Simulation summary

[DFT (PBE)] KCuMnS2 (Cmmm): volume of the conventional unit cell (Z = 8) = 812.0 Å³
[r2SCAN+SOC] orthorhombic B4 Nb1 Ta1 (Cmmm, no. 65): volume of the conventional unit cell = 440.0 Å³, number of formula units Z = 8
[r2SCAN+U] monoclinic F5 Ir1 Ti1 (C2/m, no. 12): volume of the conventional unit cell = 1611 Å³, number of formula units Z = 16
[DFT (r2SCAN)] tetragonal Mg1 Rh1 Y2 (P4/mmm, no. 123): volume of the conventional unit cell = 96.12 Å³, number of formula units Z = 1